First-principles data

Q: What does r2SCAN+U+rVV10 give for MnCrBr6 in C2/m?
A: The V/N is 28.0 Å³ per atom.

Q: What does SOGGA give for AgAu5In2 intermetallic in I4/mmm, no. 139?
A: The V/N is 17.6 Å³ per atom.

Q: What does r²SCAN give for YRe4Si2 (yttrium rhenium silicide) in Cmmm, no. 65?
A: The V/N is 16.6 Å³ per atom.

Task: estimate the r²SCAN result for Sc6C2Sb3 in I4/mmm.
Answer: V/N 20.9 Å³ per atom

Q: What does r²SCAN give for CaRuIrC2 (calcium ruthenium iridium carbide) in I-4m2, no. 119?
A: The V/N is 14.2 Å³ per atom.

Task: estimate the r²SCAN result for Ba2Zn2In intermetallic in C2/m, no. 12.
Answer: V/N 31.8 Å³ per atom

Task: estimate the r2SCAN+rVV10 result for BaCuSb (barium copper antimonide) in P63/mmc, no. 194.
Answer: V/N 28.8 Å³ per atom

Q: What does r²SCAN give for ordered Mg0.5Hg0.5Se in Pmn21, no. 31?
A: The V/N is 27.8 Å³ per atom.